First-principles data

With r²SCAN+rVV10, we obtain for C11H10Cl2N2NiO (P-1, No. 2) a saturation magnetic polarisation J_s of 0.081 T.

With DFT (PBEsol), we obtain for Be3ZnS2Se2 (R3m, No. 160) a Debye characteristic temperature from elastic data of 452.2 K.

With DFT (r2SCAN), we obtain for ordered Hg0.5Zn0.5S (R3m, No. 160) a volume per atom of 23 A^3/atom.

Calculations on a (101)-oriented Zr3RuFe2 surface (P4/mmm, No. 123) (6.0 Å thick) with hybrid DFT (HSE06) yield an electronic density of states near the Fermi level (within about 0.2 eV) of 0.341 states/eV per atom, a spin polarization P close to the Fermi level of -0.95 % and a maximum local spin moment of 2.740 Bohr magnetons.

With DFT (r2SCAN), we obtain for FrNaHgF6 (P312, No. 149) an electric field gradient (EFG) V_zz at fluorine nuclei of 20.3 ×10²¹ V/m² and a F quadrupolar asymmetry parameter η_Q of 0.06.

With DFT (r2SCAN), we obtain for SrLaScO4 (Cmc21, No. 36) (remark: signs depend on the cell's orientation) a frequency-doubling coefficient d32 of -1.45 pm/V, a frequency-doubling coefficient d33 of 0.79 pm/V and a frequency-doubling coefficient d31 of -0.13 pm/V.

Calculations on Se vacancy in TlPt2Se3 (P-3m1) (in the growth that favours it most) with r²SCAN with HSE06 band edges (remark: further charges may be stable) yield a formation energy at the VBM for charge state +1 of 1.88 eV, a formation energy at the VBM for charge state 0 of 1.74 eV and a formation energy at the VBM for charge state -1 of 2.45 eV.

With DFT (r2SCAN), we obtain for W2Si (I4/mcm) a phonon-limited basal-plane resistivity at room temperature of 29.62 micro-ohm cm, a ρ_ph(300 K) along c of 15.46 micro-ohm cm, a λ_ep of 0.594 and a mean free path of electrons at room temperature of 4.481 nm.

With DFT (PBE), we obtain for Nd3FeAlS7 (P63) a ΔH_f of -1.9 eV atom⁻¹.

Calculations on ScGe (Cmcm, No. 63) with DFT (PBEsol) yield an electronic density of states near the Fermi level (within about 0.2 eV) of 0.503 states/eV per atom and a mean Fermi speed of 4.475 10⁵ m/s.

Calculations on CaIrO3-type Al2O3 (Cmcm, No. 63) with DFT (r2SCAN) yield an electron polaron coupling constant α of 2.22, an electron-polaron binding energy E_b of 191 meV, a polaronic electron mass of 0.58 mₑ, an α_h of 4.67, a binding energy of the hole polaron of 423 meV and an effective LO phonon energy ħω_LO of 84 meV.

With r²SCAN+rVV10, we obtain for the La (0001) (P63/mmc)/NbN (100) (Fm-3m) interface a W_sep of 2.12 J m⁻², a minimum interfacial distance of 2.51 Å and a work function difference (La minus NbN) of 0.314 eV.

With DFT (r2SCAN), we obtain for Cs2MgHF3 (Immm) a ΔE_hull of 23 meV atom⁻¹, an E_coh per atom of 3.72 eV atom⁻¹ and a ρ_calc of 4.44 g/cm^3.

Calculations on Na2MoBr6 (R-3, No. 148) (under uniaxial strain of -4.5% in the [11-20] direction) with r²SCAN+rVV10 yield a cell length c of 18.03 Å, a ρ_calc of 4.111 g/cm^3, an avg. NN distance r_NN of 2.615 Å, a min. Br–1NN distance of 2.539 Å, a longest Br–neighbour distance in the first coordination sphere of 2.969 Å and a ⟨ε_⊥⟩ of 1.495 %.

Calculations on Li3La6ZnIn3Se16 (R3c, No. 161) with r²SCANh yield a calculated smallest direct gap of 3.02 eV, a ρ_calc of 5.48 g/cm^3 and an energy relative to the most stable decomposition products of 47 meV atom⁻¹.

Calculations on Li3DyPd8Sn4 (P4/mmm, No. 123) with DFT (r2SCAN) (remark: 4f moments left out) yield a net spin moment of 0.0 μ_B/atom.

With r²SCAN+rVV10, we obtain for K3CePu3Se8 (R-3m) a density of states at the Fermi energy of 0.90 per eV per atom.

Calculations on Rb4Dy3NpS8 (R-3m) with r²SCAN+rVV10 shifted to the HSE06 gap yield a static refractive index n(0) of 2.19, a high-frequency dielectric constant of 4.80, a n at 589 nm of 2.41, a long-wavelength refractive-index anisotropy of 0.177, a birefringence Δn at 589 nm of 0.372 and an E_onset (direct absorption, α = 1/μm) of 1.88 eV.

Calculations on Li5TaO5 (C2/c, No. 15) with DFT (r2SCAN) yield a B/G of 1.73, a v_l of 5.80 km s⁻¹, a v_t of 3.31 km s⁻¹, a mean acoustic wave velocity of 3.68 km s⁻¹, a Debye temperature of 504 K and a minimal lattice thermal conductivity (k_min) of 1.5 W/(m K).

Calculations on KLuO2 (R3m, No. 160) with DFT (PBEsol) yield an average electron effective mass of 0.39 mₑ.

With DFT (r2SCAN), we obtain for Sc2Co5Zn5 (Pmmm) a Sc 3d orbital occupancy per atom of 2.0, a mean energy of the filled scandium 3d states measured from the Fermi level of -2.07 eV, a Co 3d orbital occupancy per atom of 7.9, a mean energy of the filled cobalt 3d states measured from the Fermi level of -2.36 eV, a Zn 3d orbital occupancy per atom of 9.9 and a mean energy of the filled zinc 3d states measured from the Fermi level of -7.59 eV.

Calculations on the 99Ru Mössbauer parameters of ZrVRu (Imma, No. 74) with DFT (r2SCAN) yield a Ru isomer shift relative to Ru metal of 0.23 mm/s, an electric quadrupole interaction parameter eQV_zz for ruthenium of -0.71 mm/s, an electric field gradient (EFG) V_zz at ruthenium nuclei of -9.14 ×10²¹ V/m² and a Ru quadrupolar asymmetry parameter η_Q of 0.02.

Calculations on C14H16AlNS2 (P-1, No. 2) with r²SCAN+rVV10 yield an electron effective mass for density of states calculations of 14 mₑ, an effective density of states in the conduction band at room temperature of 1.3e+21 per cm³, an energy distance from the lowest conduction band to the next of 0.00 eV, a valence-band hole effective mass of 7.0 mₑ, a m_dh* of 6.2 mₑ and a valence band effective density of states N_v at room temperature of 3.9e+20 per cm³.

With DFT (PBEsol), we obtain for RhPt5Ag4 (P4/mmm, No. 123) (remark: without LO-TO splitting) a highest optical phonon frequency at Γ of 217 cm-1.